Computed values

Na6O8V in #11 by HSE (remark: the magnetic order is undecided) => magnetic moment 1.00 μB per formula unit
AsS11Tm10 in #12 by r²SCAN (remark: 4f moments left out) => M_tot per f.u. 0.00 μB
2H-barium cobaltate by r²SCAN => magnetic moment 1.0 μB per formula unit
Ba8CuO24W3Y4 in #139 by r²SCAN+U => total magnetic moment 0.00 μB/formula unit
Al6Re in #63 by r²SCAN+rVV10 => total spin moment per formula unit 0.00 μB
CuO4Zn3 in #215 by GGA-PBEsol (remark: another spin order may be lower) => total spin moment 1.00 μB per formula unit
Be5Zr in #191 by r²SCAN+rVV10 => M_tot per f.u. 0.00 μB
Co2PdCu2 in C2/m by GGA-PBEsol (remark: another spin order may be lower) => net magnetic moment 3.41 μB/formula unit
ScPt4Al in P4/mmm by r²SCAN => net moment 0.00 μB/formula unit
CrF5Mg in #15 by AK13 => magnetic moment 3.00 μB per formula unit
Fe11MgO18 in #1 by r²SCAN+U => total magnetic moment 4.00 μB/formula unit
LiTiPd2 in P4/mmm by r²SCAN => net magnetic moment 0.00 μB per formula unit
Fe2Hf in #227 by GGA-PBEsol => M_tot per f.u. 3.09 μB
AuO in #88 by r²SCAN+rVV10 => magnetic moment 0.00 μB per formula unit
HfU3N4 in Pm-3m by GGA-PBEsol (remark: another spin order may be lower) => total magnetization 2.65 μB per formula unit
LiCaNi2Ge2 in P-3m1 by r²SCAN => total spin moment 0.00 μB/formula unit
AgLiNa2O7P2 in #20 by r²SCAN+rVV10 => magnetic moment 0.00 μB per formula unit
Cu15LiN32P16 in #82 by r²SCANh => net magnetic moment 0.00 μB/formula unit
CZn2 in #224 by r²SCAN+rVV10 => magnetic moment per formula unit 0.00 μB
B3ReTi2 in #62 by r²SCAN => magnetic moment 0.00 μB per formula unit
lithium metaarsenate in #161 by HSE => magnetic moment 0.00 μB/formula unit
copper diarsenate in #43 by r²SCAN+U+rVV10 => total magnetization 0.00 μB per formula unit
CdEuSTe in #160 by revPBE+U (remark: another spin order may be lower) => net magnetic moment 7.0 μB per formula unit
CrNi5 in #123 by HSE (remark: doubtful; another spin order may be lower) => magnetic moment 6.37 μB/formula unit